Computed values

We ran rVV10 on a 2D slab of TiNbSe [No. 129] (layer number N = 1) and found that its N(E) within ~0.2 eV of EF is 0.655 states/eV per atom.
We ran GGA-PBEsol on a (100) slab of La2SbTe3 [No. 129] (11.1 Å thick film) and found that its N(E) within ~0.2 eV of EF is 0.455 states/eV per atom.
When CaAu2In [No. 225] is calculated with rSCAN, the N(E) within ~0.2 eV of EF is 0.364 states/eV per atom and the mean Fermi speed is 10.17 10⁵ m/s.
When LaAg2Al2 [No. 139] is calculated with PBEsol+SOC, the N(E) within ~0.2 eV of EF is 0.638 states/eV per atom.
We ran LDA on a (110) slab of B2 BeCu (3.8 Å thick film) (remark: doubtful) and found that its N(E) within ~0.2 eV of EF is 0.465 states/eV per atom.
When Nb5Mo [No. 65] is calculated with LDA, the N(E) within ~0.2 eV of EF is 1.232 states/eV per atom.
We ran AM05 on GaAlO2 [R-3m] (+1.2% uniaxial strain along [1-100]) and found that its N(E) within ~0.2 eV of EF is 0.025 states/eV per atom, its energy difference ΔE with respect to the unstrained lattice is 1.302 meV atom⁻¹ and its tension-positive uniaxial stress is 3.558 GPa.